With HSEsol, we obtain for a substitutional In impurity at the Sn site ($\mathrm{In_{Sn}}$) (site 1 of 4) in SrY$_{2}$Sn$_{9}$ in P4/mmm (1 of 18 replaced) a density of states N(E) averaged over approximately E$_{F}$ ± 0.4 eV of 0.386 states/eV per atom.
Calculations on pyrite-type platinum diantimonide ((001)-plane biaxial strain: -1.5%) with rev-vdW-DF2 yield a density of states N(E) averaged over approximately E$_{F}$ ± 0.4 eV of 0.194 states/eV per atom, a strain energy per atom of 8.265 meV per atom and an average in-plane stress (tensile positive) of -3.920 GPa.
Calculations on YCo4Ni8 in C2/m with DFT-PBEsol yield a density of states N(E) averaged over approximately E$_{F}$ ± 0.4 eV of 1.410 states/eV per atom, a spin polarization near E$_{F}$ of -62.28 % and a largest on-site spin moment of 1.587 μB.
With DFT-PBEsol, we obtain for Mn$_{3}$Pt$_{4}$Ni in Cmmm (uniaxially strained by +3.6% along [100], zero transverse strain) a density of states N(E) averaged over approximately E$_{F}$ ± 0.4 eV of 0.894 states/eV per atom, a largest on-site spin moment of 3.566 μB and a uniaxial tensile stress (negative in compression) of 9.786 GPa.
With DFT-PBEsol, we obtain for BaSrCoGe in Pm ((1+1) SL) a density of states N(E) averaged over approximately E$_{F}$ ± 0.4 eV of 1.064 states/eV per atom.
Calculations on Ta$_{4}$N$_{5}$ in I4/m with MS1 yield a density of states N(E) averaged over approximately E$_{F}$ ± 0.4 eV of 0.181 states/eV per atom.
With DFT (r2SCAN), we obtain for CoNi$_{2}$Si$_{3}$P$_{6}$ in C2 a density of states N(E) averaged over approximately E$_{F}$ ± 0.4 eV of 0.439 states/eV per atom, a frequency of the highest optical mode at Γ in the computed cell of 524.0 cm-1 and a mixing energy relative to NiSiP$_{2}$ and CoSiP$_{2}$ in the P$\bar{4}$m2 structure of 2.021 meV per atom.
Calculations on Zr3AlC in Cmcm with HSE12s yield a density of states N(E) averaged over approximately E$_{F}$ ± 0.4 eV of 0.524 states/eV per atom.
Calculations on LiTaO2 in P3m1 (P3m1 order with 25% unlike pairs) with AM05 yield a density of states N(E) averaged over approximately E$_{F}$ ± 0.4 eV of 0.307 states/eV per atom.
Calculations on Ru$_{2}$SiGe in R$\bar{3}$m ((2+2) SL) with DFT (r2SCAN) yield a density of states N(E) averaged over approximately E$_{F}$ ± 0.4 eV of 0.174 states/eV per atom.
With DFT-PBEsol, we obtain for CeCoGe$_{3}$ in Fmm2 a density of states N(E) averaged over approximately E$_{F}$ ± 0.4 eV of 2.024 states/eV per atom.
Calculations on Ta$_{2}$WSnTe$_{8}$ in P3m1 with DFT (LDA) yield a density of states N(E) averaged over approximately E$_{F}$ ± 0.4 eV of 0.573 states/eV per atom.